Calculated properties

crystal & theory & remark & valence band offset of the film with respect to the substrate [eV] & conduction band offset of the film with respect to the substrate [eV] \\
\hline
trigonal CaZn$_{2}$P$_{2}$(0001) on an InSe(0001) (P$\bar{6}$m2) substrate & r²SCAN+rVV10 with HSE06 band edges & - & 1.29 & 1.68 \\
P42/mnm SnO2(101) on R-3m Sr3V2O8(0001) & r²SCAN+rVV10 with HSE06 band edges & - & 0.98 & -1.40 \\
Fd-3m CoCr2O4(100) on Fd-3m Si(100) & r²SCAN+rVV10 with HSE06 band edges & - & -1.49 & 1.24 \\
rhombohedral KLaO$_{2}$(10$\bar{1}$4) on a trigonal La$_{2}$O$_{3}$(01$\bar{1}$1) substrate & r²SCAN+rVV10 with HSE06 band edges & - & 0.14 & 0.00 \\
cubic GaAs(110) on a tetragonal InGaAs$_{2}$(112) [zincblende (110)] substrate, fit 2 & r²SCAN+rVV10 with dielectric-dependent hybrid r²SCAN band edges & not checked against measurements & -0.13 & 0.63 \\
chalcopyrite MgGeP$_{2}$(101) on a tetragonal AgAlSe$_{2}$(101) substrate, fit 3 & r²SCAN+rVV10 with HSE06 band edges & this method missed its lab check & 0.33 & 0.11 \\
cubic Ar(100) on a cubic BaTe(100) substrate & r²SCAN+rVV10 with HSE06 band edges & - & -6.47 & 1.89 \\
orthorhombic Sb$_{2}$Se$_{3}$(100) on a cubic Si(100) substrate & r²SCAN+rVV10 with HSE06 band edges & - & 0.16 & 0.38 \\
tetragonal CdSiAs$_{2}$(110) on a tetragonal AgAlS$_{2}$(110) substrate & HSE & this method missed its lab check & 1.05 & -0.67 \\
Aea2 Si2CN4(100) on Pnma Sn2S3(001) & r²SCAN+rVV10 with HSE06 band edges & - & -2.25 & 2.30 \\
cubic AlP(110) on a tetragonal CuAlS$_{2}$(110) substrate, fit 2 & r²SCAN+rVV10 with dielectric-dependent hybrid r²SCAN band edges & not checked against measurements & 0.25 & -0.63 \\
cubic CoAl$_{2}$O$_{4}$(110) on a tetragonal InGaP$_{2}$(112) [zincblende (110)] substrate & r²SCAN+rVV10 with HSE06 band edges & - & -1.71 & 1.60 \\
F-43m BAs(110) on I-42d ZnSnAs2(110) & r²SCAN+rVV10 with HSE06 band edges & - & 0.32 & 1.43 \\
P63/mmc MoTe2(0001) on P-3m1 Mg3Nb6O11(0001) & r²SCAN+rVV10 with HSE06 band edges & - & -0.45 & -0.42 \\
rhombohedral NaYS$_{2}$(0001) on a rhombohedral KErTe$_{2}$(0001) substrate & r²SCAN+rVV10 with HSE06 band edges & 4f levels left out & -1.59 & -0.05 \\
cubic BaZrO$_{3}$(100) on a cubic Sc$_{2}$O$_{3}$(100) substrate & r²SCAN+rVV10 with HSE06 band edges & - & 0.294 & -0.712 \\